Simulation summary

Calculations on Ca12Sn3SiO4 in Im-3m, #229 with HSE06 yield an onset of strong absorption (10 per μm) of 0.650 eV, a reflectance at 589 nm of 33.32 %, a refractive index at 589 nm of 2.936, an extinction coefficient at 589 nm of 1.456, a refractive index at 193 nm of 1.219 and an extinction coefficient at 193 nm of 1.579. With r2SCAN, we obtain for SmNiGa4 in Cmcm, #63 a states at the Fermi level of 0.31 per eV per atom. Calculations on Ag5Au5Sn2 in C2/m, #12 with r2SCAN yield a states at the Fermi level of 0.29 per eV per atom. Calculations on BaSrHfZrO6 in P21, #4 with r2SCAN yield a mean Bader charge (Ba) of 1.56 e, a mean Bader charge (Sr) of 1.63 e, a mean Bader charge (Hf) of 2.68 e, a mean Bader charge (Zr) of 2.65 e and a mean Bader charge (O) of -1.42 e. With HSE06, we obtain for MgIr2Sn2 in P-3m1, #164 a lowest optical phonon at the zone centre (negative if imaginary) of 82.24 cm⁻¹. Calculations on ScAsO4 in Cmcm, #63 with r2SCAN yield an electrons per atom (filled shells, O 2p) of 5.0 and a band centre from the valence band top (filled shells, O 2p) of -2.52 eV. Calculations on Sr2SnO2Se2 in C2/m, #12 with r2SCAN yield a rms displacement along one axis at 298 K (Sr) of 0.097 Å, a rms displacement along one axis at 298 K (Sn) of 0.091 Å, a rms displacement along one axis at 298 K (O) of 0.095 Å and a rms displacement along one axis at 298 K (Se) of 0.100 Å. With HSE12s, we obtain for Ca2AgCd in Fm-3m, #225 a calculated band gap of 0.00 eV.